DFT results

DFT-r2SCAN gives BiCuTeO6 [Pc] a theoretical band-gap energy of 0.0 eV.
DFT-HSE06 predicts that Cu6SnO8 [Fm-3m] has a theoretical band-gap energy of 2.5 eV.
AM05 gives Al₂FeLa₃O₉ [Cmmm] (+1.6% axial strain in the [010] direction) a theoretical band-gap energy of 0.0 eV.
DFT-HSE06 gives LiBC (lithium borocarbide) [P6̄m2] a theoretical band-gap energy of 0.0 eV.